PBEsol on HSE06 bands+SOC predicts that ordered CaS0.5Se0.5 [R-3m, rhombohedral] has a basal-plane hole mobility at room temperature of 43.64 cm2/V·s, a hole mobility along the c axis at room temperature of 25.21 cm2/V·s, a μ_p (∥ stress, 300 K) of 25.21 cm2/V·s and an average hole mobility perpendicular to the stress at room temperature of 43.64 cm2/V·s.